{"formula": "ZrMoTi2Si4", "sg": "Pmm2", "xc": "r²SCAN", "cell volume V [Å³]": 126.2, "number of formula units Z": 1, "volume per atom [Å³]": 15.78}
{"formula": "NiZrF6", "sg": "R-3", "xc": "GGA-PBEsol", "cell volume (hexagonal axes) [Å³]": 370.9, "number of atoms in the cell": 24}
{"formula": "AgAlSeTe", "sg": "I2_12_12_1", "xc": "GGA-PBEsol", "unit cell volume (16 atoms) [Å³]": 430.5}
{"formula": "HfNbRh6", "sg": "P4/mmm", "xc": "PET-OMAD-S (machine-learned potential)", "unit cell volume [Å³]": 115.6, "number of atoms in the cell": 8}
{"formula": "LiPt7", "sg": "Fm-3m", "xc": "AM05", "unit cell volume [Å³]": 462.1, "number of atoms in the cell": 32}
{"formula": "Sc2S2BrI", "sg": "Pmm2", "xc": "r2SCAN+D3(BJ)", "volume of the conventional unit cell (6 atoms) [Å³]": 164.6, "volume per atom [Å³]": 27.43}
{"formula": "Na5Cl4I", "sg": "P4/mmm", "xc": "PET-OMAD-S (machine-learned potential)", "unit cell volume [Å³]": 251.1, "number of formula units Z": 1}
{"formula": "La4Au3Ga", "sg": "Pmm2", "xc": "GGA-PBEsol", "unit-cell volume [Å³]": 213.0, "number of atoms in the cell": 8}
{"formula": "CsYbCl3", "sg": "Imma", "xc": "GGA-PBE", "volume of the unit cell [Å³]": 656.8, "number of atoms in the cell": 20}
{"formula": "Ga4TeSe2S", "sg": "Pm", "xc": "PET-OMAD-S+D3(BJ) (machine-learned potential)", "volume of the unit cell (8 atoms) [Å³]": 189.6, "volume per atom [Å³]": 23.70}
{"formula": "BaPt3P", "sg": "I4mm", "xc": "GGA-PBEsol", "cell volume (10 atoms) [Å³]": 188.4}
{"formula": "Be8Cd7PbSn16P32", "sg": "P-4", "xc": "HSE", "cell volume (64 atoms) [Å³]": 1450}
{"formula": "NaMn4O8", "sg": "R-3m", "xc": "GGA-PBEsol", "unit cell volume (hexagonal axes, 39 atoms) [Å³]": 474.1, "volume per atom [Å³]": 12.16}
{"formula": "In5Al3As4Sb4", "sg": "R3m", "xc": "HSE03", "conventional cell volume (hexagonal axes, 48 atoms) [Å³]": 1423, "volume per atom [Å³]": 29.65}
{"formula": "ScPtP", "sg": "Pnma", "xc": "r²SCAN", "unit cell volume [Å³]": 189.5, "number of atoms in the cell": 12}
{"formula": "YScIn2N4", "sg": "P-1", "xc": "DFT-LDA", "cell volume (Z = 2) [Å³]": 198.6}